Compound & Space group & Case & Functional & Result \\
\hline
Hf$_{2}$Ni$_{3}$PdAl$_{2}$ & P$\bar{4}$m2, no. 115 & - & r²SCAN & λ$_{dip}$ (reflectance) 630 nm; dip reflectance 36 % \\
tetragonal zircon BiVO4 & I41/amd & - & BEEF-vdW & formation enthalpy -2.0 eV atom⁻¹ \\
ordered In$_{0.75}$Al$_{0.25}$As$_{0.5}$Sb$_{0.5}$ & Pmm2, no. 25 & uniaxially strained by +1% along [010] & GAM & E$_{strain}$ 0.622 meV per atom; stress along the uniaxial loading direction (positive for tension) 0.625 GPa \\
WCrMnGa & F$\bar{4}$3m, no. 216 & - & r²SCAN & optical reflectivity R at 450 nm 61 %; optical reflectivity R at 550 nm 57 %; optical reflectivity R at 633 nm 53 %; optical reflectivity R at 650 nm 53 % \\